First-principles data

DFT (r2SCAN) run on Ba2SrGa2 (space group P-3m1) finished: reflectance (λ = 450 nm) = 55 %, reflectance (λ = 550 nm) = 58 %, reflectance (λ = 633 nm) = 58 %, reflectance (λ = 650 nm) = 60 %
DFT (r2SCAN) run on InRuY3 (space group Fmmm) finished: reflectance (λ = 450 nm) = 51 %, reflectance (λ = 550 nm) = 52 %, reflectance (λ = 633 nm) = 53 %, reflectance (λ = 650 nm) = 54 %